DFT results

formula & symmetry & case & functional & surface IP [eV] \\
\hline
ScInS3 & Cmc21 & (010) surface & r2SCAN & 6.75 \\